Simulation summary

Q: What does r²SCAN give for InGaAl2O6 in R3?
A: The conventional cell volume (hexagonal axes, 30 atoms) is 292.7 Å³.

Q: What does HSE give for Mg3BeS4 in Pmn21?
A: The conventional cell volume (16 atoms) is 325.9 Å³.

Q: What does r²SCAN give for CsGdW2O8 in P-3m1?
A: The conventional cell volume (Z = 1) is 262.8 Å³ and the volume per atom is 21.90 Å³.

Task: estimate the GGA-PBEsol result for RbIF6 in R-3m.
Answer: conventional cell volume (hexagonal axes, 24 atoms) 428.5 Å³ and volume per atom 17.85 Å³